## Hf0.75Sc0.25CoGe [#62], random substitutional alloy
r²SCAN results
formation energy from the elements: -0.64 eV/atom

## K3Mn(AsO4)2 [#12]
r2SCAN+U results
formation energy from the elements: -1.88 eV/atom

## RbKSe6 [#12]
HSE06 results
formation energy from the elements: -0.33 eV/atom

## Sc2AgZn6 [P6/mmm]
r²SCAN results
formation energy from the elements: -0.26 eV/atom

## mackinawite (ferrous sulfide)
r2SCAN+rVV10 results
formation energy from the elements: -0.53 eV/atom
measured: FeS (troilite, P-62c): formation enthalpy = -100 kJ/mol (298.15 K)

## Gd3GaO [#221]
r²SCAN results
formation energy from the elements: -1.48 eV/atom

## Hg3VS2F6 [#12]
r2SCAN+U+rVV10 results
formation energy from the elements: -1.85 eV/atom

## Tl2212 [#139]
r2SCAN, corrected for spin-orbit coupling results
formation energy from the elements: -1.70 eV/atom

## Zr2N2Te [#164]
r²SCAN results
formation energy from the elements: -1.65 eV/atom

## Hg4Te3S [R3m]
r2SCAN+rVV10 results
formation energy from the elements: -0.14 eV/atom

## BaNi3Ga2 [P6/mmm]
LDA results
formation energy from the elements: -0.34 eV/atom

## KScGe2Br8 [#2]
r2SCAN+rVV10 results
formation energy from the elements: -1.22 eV/atom

## Cu4NiSe4 [#121]
r²SCAN results
formation energy from the elements: -0.19 eV/atom

## cotunnite-type CaH2 [Pnma]
HSEsol results
formation energy from the elements: -0.67 eV/atom
measured: formation enthalpy = -46.6 kcal/mol (orthorhombic)

## germanium monoselenide [#63]
r2SCAN+rVV10 results
formation energy from the elements: -0.16 eV/atom
measured: GeSe (Pnma): formation enthalpy = -50.3 kJ/mol (298.15 K)

## InGeO3 [P-31m]
PBEsol+D3 results
remark: doubtful: it includes the strain energy of another functional's geometry
formation energy from the elements: -1.57 eV/atom

## Zr3IrPdAuZn3 [P-6]
r²SCAN results
formation energy from the elements: -0.66 eV/atom

## Al2In2NP2As [#6]
TPSS results
remark: doubtful: it includes the strain energy of another functional's geometry
formation energy from the elements: -0.38 eV/atom

## Ba5Ge2N6 [#15]
r²SCAN results
formation energy from the elements: -0.71 eV/atom

## C7H7LaN2O8 [#2]
r2SCAN+rVV10 results
formation energy from the elements: -1.02 eV/atom

## BaCuPF [#129]
HSE06 results
formation energy from the elements: -1.84 eV/atom

## GaSb4P2As3 [#160]
HSE06 results
remark: doubtful: it includes the strain energy of another functional's geometry
formation energy from the elements: 0.06 eV/atom

## Hg2Pb3SSe4 [R3m]
PET-MAD-S 1.6 (machine-learned potential) results
formation energy from the elements: -0.38 eV/atom

## MgPd5Al4 [#123]
r²SCAN results
formation energy from the elements: -0.88 eV/atom

## Ti3C [#182]
r²SCAN results
formation energy from the elements: -0.47 eV/atom

## Cs2Li4Br3Cl3 [I222]
MS0 results
formation energy from the elements: -1.91 eV/atom

## UCu2Si2 [#139]
r²SCAN results
formation energy from the elements: -0.43 eV/atom

## Sc4Rh2AuIn [#166]
r²SCAN results
formation energy from the elements: -0.80 eV/atom

## Mg5RhAu4 [#123]
r²SCAN results
formation energy from the elements: -0.60 eV/atom

## Pb2Hg3SeTe4 [#71]
r²SCAN results
formation energy from the elements: -0.23 eV/atom

## Mn2RuSn [#119]
r²SCAN results
formation energy from the elements: -0.20 eV/atom

## LiSr2NiN2 [Pmmm]
r²SCAN results
formation energy from the elements: -0.64 eV/atom